When Hf$_3$Bi$_2$Te$_2$ (space group #12) is calculated with r2SCAN+rVV10, the ε′(633 nm) is 7.4 and the dielectric loss factor ε″ at 633 nm wavelength is 11.

When Ba$_2$MgGa$_7$ (space group #115) is calculated with r²SCAN, the ε′(633 nm) is 0.55 and the dielectric loss factor ε″ at 633 nm wavelength is 29.

We ran r2SCAN+rVV10 on AsP (space group R-3m) and found that its ε′(633 nm) is 18 and its dielectric loss factor ε″ at 633 nm wavelength is 15.

We ran r²SCAN on LaAgSi2 (space group Cmcm) and found that its ε′(633 nm) is 1.1 and its dielectric loss factor ε″ at 633 nm wavelength is 17.

When Y$_3$SnTe$_2$ (space group #15) is calculated with r2SCAN+rVV10, the ε′(633 nm) is 7.2 and the dielectric loss factor ε″ at 633 nm wavelength is 9.7.

We ran r²SCAN on Nb$_5$V$_2$Mo$_5$ (space group #12) and found that its ε′(633 nm) is -4.0 and its dielectric loss factor ε″ at 633 nm wavelength is 28.

We ran r²SCAN on CrNi$_6$Ir (space group #139) and found that its ε′(633 nm) is -13 and its dielectric loss factor ε″ at 633 nm wavelength is 30.

We ran r²SCAN on Hf$_4$NbC$_5$ (space group #87) and found that its ε′(633 nm) is 8.3 and its dielectric loss factor ε″ at 633 nm wavelength is 13.